First-principles data

| compound | space group | case | theory | remark | result |
|---|---|---|---|---|---|
| cubic YRh2 | #227 | - | r2SCAN meta-GGA | - | unscreened Drude plasma energy 3.70 eV; lowest plasmon energy 9.80 eV; quasi-static Q_LSPR (−ε1/ε2) at 633 nm 0.50; solar absorptance αs (opaque) 33 %; luminous transmittance T_lum for a 10 nm thin film 19 %; average interband contribution to Im(ε) in the 800–2500 nm range 60 |
| hexagonal Sc6ZnBi2 | #189 | (10-10) surface plane, 20.2-Å-thick slab | BEEF-vdW | doubtful: it includes the strain energy of another functional's geometry | surface energy γ 1.00 J/m² |